## CuVO3 (P-1), (100) surface, on: cation
r²SCAN+U results
adsorption energy of CO on a metal or metalloid ion: -0.94 eV
adsorption energy of H2O on a metal or metalloid ion: -0.21 eV
adsorption energy of CO on a metal or metalloid ion less that of H2O: -0.73 eV